We ran r²SCAN on LiCaF3 in Pm-3m and found that its cell volume (Z = 1) is 50.46 Å³.